## amorphous As30Sb24Te26Se20
r2SCAN+rVV10 results
remark: a learned potential made the glass; this method failed its lab check; its conductivities tend to be low
Allen-Feldman thermal conductivity (100 K): 0.142 W/(m K)
Allen-Feldman thermal conductivity (150 K): 0.148 W/(m K)
Allen-Feldman thermal conductivity (200 K): 0.151 W/(m K)
Allen-Feldman thermal conductivity (250 K): 0.152 W/(m K)
Allen-Feldman thermal conductivity (400 K): 0.153 W/(m K)
Allen-Feldman thermal conductivity (500 K): 0.154 W/(m K)

## NaPdS3U (No. 63)
DFT-r2SCAN results
net magnetic moment: 0.0 μB/atom

## ZnGaAl14 (Amm2)
DFT-r2SCAN results
formation energy: 0.0 eV/atom

## Al3BC3 (No. 185)
DFT-r2SCAN results
nearest neighbours (B–C): 1.42 Å
nearest neighbours (Al–C): 1.98 Å